Simulation summary

Within DFT (r2SCAN), cubic K2SCl6 (Fm-3m, no. 225) is found to have a formation energy from the elements of -1.17 eV/atom.
The As_i defect in tetragonal LaAsO4 (lanthanum arsenate) (I4_1/a, no. 88) was studied in r2SCAN with HSE06 band edges, where its unpaired electron count at charge +5 equals 0.00, its unpaired electron count at charge +4 equals 1, its unpaired electron count at charge +3 equals 0.00, its unpaired electron count at charge +1 equals 0.00, its unpaired electron count at charge -1 equals 0.00 and its unpaired electron count at charge -3 equals 0.00.
Within DFT (r2SCAN), 12H-Ru2Cr2Ba6Na2O17 is found to have a formation energy from the elements of -2.42 eV/atom.
cubic BiTlCs2F6 (Fm-3m, no. 225) was studied in DFT (r2SCAN), where its B/G equals 3.31, its compressional wave velocity equals 2.86 km s⁻¹, its transverse acoustic velocity equals 1.33 km s⁻¹, its Debye velocity equals 1.50 km s⁻¹, its Θ_D equals 156 K and its glass limit of κ_lat equals 0.37 W/m-K.
A (110) slab of Ni-diopside (NiCaSi2O6) (O (out of SiO2) termination above SiO (out of SiO2) and O, from the bulk band edges) was studied in hybrid DFT (HSE06), where its surface EA equals 2.76 eV.
rhombohedral BaSrF4 (R-3m, no. 166) was studied in DFT (r2SCAN), where its softest optical mode frequency at q = 0 (negative if unstable) equals 79.44 cm⁻¹, its average lattice thermal conductivity at room temperature equals 5.065 W/m-K, its κ_L perpendicular to c at room temperature equals 5.100 W/m-K, its c-axis lattice thermal conductivity at room temperature equals 4.995 W/m-K and its average lattice thermal conductivity of the isotopically pure crystal at room temperature equals 5.074 W/m-K.
rhombohedral Hg2KRbBr6 (R3, no. 146) was studied in r2SCAN+rVV10 shifted to the HSE06 gap, where its real part of the refractive index at 589 nm with the electric field perpendicular to c equals 2.60 and its real part of the refractive index for E ∥ c at 589 nm equals 2.38.
Within DFT-PBEsol, rhombohedral Pt3Ba (R-3m, no. 166) (-4.5% uniaxial strain along [11-20]) is found to have a softest optical mode frequency at q = 0 (negative if unstable) of 33.96 cm⁻¹.
rhombohedral BiAsTeSe2 (R3m, no. 160) was studied in QSGW, where its computed E_g equals 0.57 eV.
Heusler Ni2ZrIn (Fm-3m) was studied in DFT (r2SCAN), where its mean linear expansion coefficient α at 100 K equals 9.2 ppm/°C, its mean linear expansion coefficient α at 200 K equals 11.8 ppm/°C, its mean linear expansion coefficient α at room temperature equals 12.5 ppm/°C, its mean linear expansion coefficient α at 400 K equals 12.7 ppm/°C, its mean linear expansion coefficient α at 500 K equals 12.9 ppm/°C and its mean linear expansion coefficient α at 700 K equals 13.0 ppm/°C.
Within r2SCAN+rVV10, glassy tantalum bismuth titanium hafnium oxide (Ta0.58Bi0.19Ti0.16Hf0.07O2.195) (remark: a learned potential made the glass) is found to have a mass per unit volume of 7.62 g/cm^3.
tetragonal K3CsS2 (P-4m2, no. 115) was studied in PET-MAD-S 1.6 (machine-learned potential), where its softest optical mode frequency at q = 0 (negative if unstable) equals 56.53 cm⁻¹, its average lattice thermal conductivity at room temperature equals 0.928 W/m-K, its κ_L perpendicular to c at room temperature equals 1.005 W/m-K, its c-axis lattice thermal conductivity at room temperature equals 0.775 W/m-K and its average lattice thermal conductivity of the isotopically pure crystal at room temperature equals 0.929 W/m-K.